Computed values

* ScSeF (C2/m), +2.25% biaxial strain in the (001) plane, other dimensions held: PBEsol0 calculated bandgap 3.4 eV
* D019 Fe3Ga, -0.8% [0001] uniaxial strain: HSE calculated bandgap 0.0 eV
* FrRhF4 (C2/c, no. 15): r²SCAN calculated bandgap 0.8 eV
* RbCa2O6At (R-3, no. 148), at the lattice parameters of RbSr2O6At: HISS+SOC calculated bandgap 3.8 eV
* K2Mg2O3 (P21/c, no. 14): r²SCAN calculated bandgap 3.7 eV
* Rb2CoBr5 (Pmmm, no. 47): HSE calculated bandgap 0.0 eV
* Mg4IrPdIn2 (P-6m2, no. 187), at the lattice parameters of Mg4IrNiIn2: HSE12s calculated bandgap 0.0 eV
* potassium permanganate (P21/c, no. 14): HSE calculated bandgap 3.2 eV